Compound & Symmetry & Method & Result \\
\hline
Zr-Rh-Cu compound Zr3Rh2Cu & P4/mmm & r2SCAN & volume of the unit cell 105.1 Å³; number of formula units Z 1; volume per atom 17.52 Å³ \\
copper aluminum tungsten oxide (CuAlW2O8) & P2 & CHGNet 0.3.0+D3(BJ) (machine-learned potential) & volume of the conventional unit cell (Z = 1) 128.1 Å³ \\